rVV10 gives cobalt monoboride (CoB) (space group Pnma, no. 62) a total magnetic moment of 0.00 μB/formula unit.